{"formula": "GdYCBr2", "sg": "P3m1, #156", "xc": "r2SCAN+rVV10 shifted to the HSE06 gap", "theoretical energy difference ΔE (absorption onset minus band gap) [eV]": 0.09, "threshold energy for direct absorption of 10 per micrometer [eV]": 1.43, "direct absorption coefficient at 589 nm [per μm]": 17, "theoretical maximum power conversion efficiency of a 0.5 μm thick solar cell from direct absorption [%]": 30.6}